DFT results

| Compound | Symmetry | Theory | Result |
|---|---|---|---|
| Mn4Be3 | No. 191 | r2SCAN | unit cell volume (Z = 1) 74.48 Å³ |
| MnPt2Co3 | C2/m | r2SCAN | unit cell volume (Z = 2) 159.2 Å³ |